amorphous Co–Zr–B (62 at.% Co, 16 at.% Zr and 22 at.% B) by r2SCAN (remark: a learned potential made the glass; this method failed its lab check) => κph at 300 K 0.75 W/m·K
orthorhombic Si6 Ti1 Zr2 [C222] by PBEsol => lowest zone-center optical phonon frequency (negative if imaginary) 130.6 cm⁻¹, electron-phonon coupling strength λ 0.424, electron mean free path at 300 K 6.718 nm
orthorhombic Zn1 Zr3 [Pmma] by r2SCAN => Zr 4d partial density of states at the Fermi level per eV per Zr atom 0.78, Zn 3d partial density of states at the Fermi level per eV per Zn atom 0.010
tetragonal Na1 O4 Os1 Rb1 [I-4] by r2SCAN => effective mass of conduction electrons within the a–b plane 3.5 mₑ, electron effective mass along [001] 5.8 mₑ
tetragonal Cr3 O8 Ra2 Y1 [P4/mmm] by r2SCAN+U => atomic volume 13.0 Å3/atom
orthorhombic Cd2 In1 K1 S2 Se2 [Fmm2] by PBEsol => theoretical smallest direct gap 0.982 eV
rhombohedral As2 In4 N1 Sb1 [R3m] by r2SCAN => cell parameter a 4.193 Å, unit cell dimension c 41.87 Å, theoretical density 5.822 g/cc, mean nearest-neighbor separation 2.488 Å
spinel ZnIn2O4 by HSE06 => theoretical band gap 2.95 eV
orthorhombic Ag1 Al1 In1 Zr1 [Pmmm] by LDA => N(E) within ~0.2 eV of EF 0.352 states/eV per atom, ⟨vF⟩ 5.976 10⁵ m/s
orthorhombic B2 C1 Sc1 [Pbam] by r2SCAN => Sc 3d partial density of states at the Fermi level per eV per Sc atom 0.45, B 2p partial density of states at the Fermi level per eV per B atom 0.11, C 2p partial density of states at the Fermi level per eV per C atom 0.078
Ti4CuAl [P4/mmm], neutral Ti vacancy (next to 4 Al and 8 Ti), 24-atom cell, from the pure elements by PBEsol => formation energy 2.44 eV
hexagonal Cu1 Ge1 Ti1 [P-62m] by r2SCAN => plasma frequency ωp 0.56 eV, RMS Fermi velocity 2.00 ×10⁵ m/s, resistivity–mean free path product (ρλ) 377 ×10⁻¹⁶ Ω m², min. plasma freq. 0.47 eV, largest principal plasma frequency 0.60 eV, product of bulk resistivity and mean free path (ρ0λ) along the optimal axis 325 ×10⁻¹⁶ Ω m²
Sr2SH2 [P-3m1] by HSE06 => cell parameter a 4.213 Å, unit cell dimension c 6.873 Å, theoretical density 3.289 g/cc, mean nearest-neighbor separation 2.609 Å, minimum first-shell coordination distance d_min of S 2.992 Å, largest S–ligand distance in the first coordination shell 2.992 Å
tetragonal Ag1 O2 Rb5 S1 [P4/mmm] by r2SCAN+rVV10 => VB1–VB2 splitting 0.00 eV
MgZnTeSe [R3m], Se vacancy by r2SCAN+rVV10 with HSE06 band edges => N_unpaired (q = +2) 0.00, N_unpaired (q = 0) 0.00, N_unpaired (q = -1) 1
monoclinic O6 Sc3 Y1 [P2_1/m], O self-interstitial (O_{i}), at the chemical potential limit most favorable to the defect by r2SCAN with HSE06 band edges (remark: further charges may be stable) => defect formation energy at the valence band maximum (q = 0) 2.74 eV, defect formation energy at the valence band maximum (q = -1) 5.33 eV, defect formation energy at the valence band maximum (q = -2) 7.21 eV
monoclinic At3 Sr1 [P2_1/m] by r2SCAN+rVV10 => real dielectric function ε1(633 nm) 1.0, ε2 at 633 nm 0.48
orthorhombic In4 La3 Pt4 [Immm] by r2SCAN => plasma frequency ωp 3.37 eV, RMS Fermi velocity 4.60 ×10⁵ m/s, resistivity–mean free path product (ρλ) 21.3 ×10⁻¹⁶ Ω m², min. plasma freq. 2.71 eV, largest principal plasma frequency 4.25 eV, product of bulk resistivity and mean free path (ρ0λ) along the optimal axis 13.3 ×10⁻¹⁶ Ω m²
monoclinic Ac1 Cs3 Pm2 Te6 [C2/m] by r2SCAN+rVV10 shifted to the HSE06 gap (remark: 4f levels left out) => theoretical energy difference ΔE (absorption onset minus band gap) 0.57 eV, direct optical absorption onset E_onset at 10 μm⁻¹ 2.81 eV, direct contribution to the absorption coefficient at 589 nm 0.00 per μm, ideal solar conversion efficiency of a 0.5 micron thick PV cell without phonon-assisted absorption 7.2 %
monoclinic Cl6 Na3 V1 [C2] by r2SCAN+U+rVV10 => DOS effective mass md* of the conduction band 4.8 mₑ, Nc at 300 K 2.7e+20 per cm³, energy distance to the next-lowest conduction band with the same spin orientation 1.43 eV, ΔE from CBM to opposite-spin CBM 1.23 eV, hole effective mass 6.5 mₑ, valence-band density-of-states effective mass 4.8 mₑ
Ba3TeO6 [P21/c], (001) surface by r2SCAN => surface energy γ 0.82 J m-2
K2BeO2 [P21/c] by r2SCAN => theoretical band gap 3.72 eV
monoclinic Al2 Ge1 Si1 Te6 [Cm] by DD-r2SCANH => theoretical band gap 1.84 eV
Sc2Ti2O7 [Fd-3m] by r2SCAN => theoretical density 4.20 g/cc, atomization energy per atom 6.88 eV/atom